Computed values

- hexagonal ZrSb in P6₃/mmc, No. 194: derived from the RPA on formation and cohesion (on PBEsol's orbitals) RPA formation energy of the compound per Sb atom -1.55 eV